DFT results

| formula | space group | functional | unit cell volume [Å³] | number of formula units Z |
|---|---|---|---|---|
| BTa$_2$Zr | #12 | PET-MAD-S 1.6 (machine-learned potential) | 136.0 | 2 |